NiPd3PtFe5 (P4mm) / EAM (force field) / C44 91.39 GPa / polycrystalline Poisson's ratio ν (Hill average) 0.359 / isotropic aggregate VP 4.716 km/s / speed of sound (shear waves, polycrystal) 2.211 km/s / θD from elastic constants 316.5 K